Calculated properties

When W$_{79}$Ta$_{21}$ glass is calculated with r2SCAN (remark: a learned potential made the glass; some cells are partly ordered), the mass density (ρ) is 18.0 g/cm3. When tetragonal CoCu$_{2}$Al$_{7}$ (space group I4/mmm, tetragonal) is calculated with r2SCAN, the calculated density is 4.19 g/cm3, the cohesive energy is 3.96 eV/atom and the density of states at the Fermi energy is 0.20 per eV per atom. When Ag2Al2S2TeSe (space group P1) (P1 order with 50% unlike pairs) is calculated with HSE06, the calculated density is 4.601 g/cm3, the mean nearest-neighbor separation is 2.368 Å, the cell length a is 7.006 Å, the b is 7.266 Å and the unit-cell edge length c is 8.083 Å. We ran a learned potential on Si$_{0.36}$Al$_{0.34}$Sc$_{0.23}$Mg$_{0.07}$O$_{1.344}$N$_{0.201}$ glass and found that its mass density (ρ) is 2.952 g/cm3, its number density is 81.305 atoms/nm³ and its average cation CN is 4.572.